Calculated properties

Compound & Symmetry & System & Functional & Remark & Result \\
\hline
InPtSr$_2$ & Amm2, orthorhombic & - & r2SCAN & - & free-carrier plasma frequency 3.73 eV; Fermi velocity v$_F$ (rms) 5.09 ×10⁵ m/s; ρ$_{0λ}$ product 19.8 ×10⁻¹⁶ Ω m²; minimum plasma frequency 2.31 eV; ω$_p$,max 4.64 eV; resistivity × MFP along the best axis 13.8 ×10⁻¹⁶ Ω m² \\
Ag12In3Bi & Im-3m & - & PET-OMAD-S (machine-learned potential) & without LO-TO splitting & highest-frequency Γ mode without LO–TO splitting 148 cm-1 \\
AlCuLa$_2$S$_5$ & Cmc2$_1$, orthorhombic & - & r2SCAN & - & C44 29.1 GPa; C55 49.0 GPa; C66 46.6 GPa \\
Gd3Lu13O24 & C2 & - & r2SCAN & - & hole effective mass along [010] 4.1 m0; effective hole mass along a direction 5° from the a axis 4.2 m0; hole effective mass at 5° from the normal to the ab plane 4.8 m0 \\
PdHf$_3$ & P4/mmm, tetragonal & - & PBEsol & - & density of states within about 0.2 eV of the Fermi energy 0.852 states/eV per atom; mean Fermi speed 3.338 10⁵ m/s; polycrystalline shear modulus in the Voigt-Reuss-Hill approximation 53.83 GPa; Young's modulus (Voigt–Reuss–Hill average) 142.5 GPa; stiffness matrix element C11 215.7 GPa; stiffness matrix element C12 79.92 GPa \\
Sc$_7$FeCl$_{12}$ & R$\bar{3}$, rhombohedral & - & r2SCAN & - & average electron effective mass 15.00 m0 \\
Bi2In4S9 & P-3c1 & In on Bi's site, in the growth that favours it most & r2SCAN with HSE06 band edges & further charges may be stable & formation energy at the VBM for charge state 0 -0.04 eV; formation energy at the VBM for charge state -1 2.05 eV; formation energy at the VBM for charge state -2 4.19 eV \\
TaMgCaN$_3$ & P2$_1$/m, monoclinic & - & r2SCAN & - & average net Bader charge per Ca atom 1.43 e; average net Bader charge per Mg atom 1.72 e; average net Bader charge per Ta atom 2.54 e; average net Bader charge per N atom -1.89 e \\
CdAg$_2$GeTe$_2$Se$_2$ & Fmm2, orthorhombic & - & r2SCAN+rVV10 & - & absorptive part of the interband relative permittivity at 0.5 eV 1.9; absorptive part of the interband relative permittivity at 0.75 eV 2.6; absorptive part of the interband relative permittivity at 1 eV 3.8; absorptive part of the interband relative permittivity at 1.25 eV 3.4; absorptive part of the interband relative permittivity at 1.5 eV 4.4; absorptive part of the interband relative permittivity at 2 eV 4.9 \\
TaN(10$\bar{1}$0) (P$\bar{6}$m2) grown on VB(010) & - & - & r2SCAN+rVV10 & - & work of separation per unit area 5.42 J/m²; shortest nearest-neighbor distance across the interface 1.89 Å; CPD 1.45 eV \\
Al$_{16}$MgPb$_7$Te$_{32}$ & I422, tetragonal & - & HSEsol & - & D$_{calc}$ 5.78 g cm⁻³ \\
EuBe$_2$B$_2$O$_6$ & Fddd, orthorhombic & - & r2SCAN & - & magnetic moment per atom 0.64 μ_B/atom \\
RuCuI$_6$ & C2/m, monoclinic & Ru-99 Moessbauer spectrometry & r2SCAN+rVV10 & - & Ru Mössbauer isomer shift with respect to ruthenium metal -0.65 mm/s; quadrupole coupling eQV_zz at the Ru site 0.66 mm/s; EFG V$_{zz}$ (Ru) 8.49 ×10²¹ V/m²; EFG asymmetry (Ru) 0.10 \\
Mo$_2$B$_3$(010) surface & Cmcm, orthorhombic & Mo-terminated, with B beneath & r2SCAN & - & directionally averaged tensile surface stress 2.1 N/m \\
PtRhYLa & Amm2, orthorhombic & - & r2SCAN & - & number of electrons in occupied 4d states per Rh atom 8.5; band center ε_4d − E$_F$ of occupied Rh states -2.20 eV; number of electrons in occupied 5d states per Pt atom 9.0; band center ε_5d − E$_F$ of occupied Pt states -3.49 eV \\
Ir$_5$CoV$_4$ & P4/mmm, tetragonal & - & r2SCAN with spin–orbit coupling & - & spin magnetization μ₀M 0.23 T \\
Co$_2$CdCsCl$_8$ & P$\bar{1}$, triclinic & - & r2SCAN+U+rVV10 & - & energy above the convex hull 78 meV per atom; D$_{calc}$ 3.43 g cm⁻³ \\
CrSeS & P6$_3$mc, hexagonal & - & r2SCAN+rVV10 & - & rms atomic displacement of chromium per Cartesian direction at 0 K 0.041 Å; rms atomic displacement of selenium per Cartesian direction at 0 K 0.041 Å; rms atomic displacement of sulfur per Cartesian direction at 0 K 0.049 Å \\
ZnHf$_2$N & R$\bar{3}$m, rhombohedral & +2.4% (0001) biaxial strain & PBEsol & - & wavenumber of the lowest-lying optical phonon at the Brillouin zone centre (negative if imaginary) 113.4 cm-1 \\
CaCO$_3$ & Ama2, orthorhombic & - & HSE06 & - & calculated lowest direct bandgap 7.04 eV; calculated band gap including spin-orbit coupling 6.62 eV \\
Cr$_3$CsSe$_3$ & P6$_3$/m, hexagonal & - & r2SCAN & - & electron effective mass for density of states calculations 3.3 m0; CB effective density of states at 300 K 1.5e+20 cm⁻³; energy offset of the next same-spin conduction band 0.02 eV; hole effective mass m$_p$* 6.9 m0; hole density-of-states effective mass 9.5 m0; N$_V$ (300 K) 7.3e+20 cm⁻³ \\
amorphous Si88H12 at 2.144 g/cm³ & - & - & r2SCAN+rVV10 & a learned potential made the glass & Cahill-Pohl minimum thermal conductivity at 300 K 1.0 W/(m·K); high-T Cahill-Watson-Pohl minimum thermal conductivity 1.2 W/(m·K); compressional wave velocity 7.15 km s⁻¹; shear wave velocity 4.19 km s⁻¹ \\
monoclinic ZrO2 & P21/c & Ca on Zr's site next to interstitial F & PBE0 & Ca_Zr–F_i(-1) can rearrange into a lower defect; the host may rearrange around Ca_Zr–F_i(-1); Ca_Zr–F_i can rearrange into a lower defect; the host may rearrange around Ca_Zr(0); F_i can rearrange into a lower defect & E$_b$ for (Ca$_\text{Zr}$–F$_\text{i}$)[−1] formed from Ca$_\text{Zr}$[0] + F$_\text{i}$[−1] (positive if bound) 1.80 eV \\
RuSe2 & Pnnm & - & r2SCAN & - & electron effective mass for density of states calculations 1.0 m0; CB effective density of states at 300 K 2.7e+19 cm⁻³; energy separation to the next conduction band 0.47 eV; hole effective mass m$_p$* 0.79 m0; hole density-of-states effective mass 1.8 m0; N$_V$ (300 K) 5.8e+19 cm⁻³ \\